DFT results

r2SCAN+rVV10 predicts that Sr₂AgAs₂ (#12) has an interband onset of 0.66 eV, a sunlight absorbed by an opaque piece of 63 %, a daylight through a 10 nm film of 31 %, a width of hyperbolic range of 0.00 eV and a mean interband ε2 from 800 to 2500 nm of 2.1.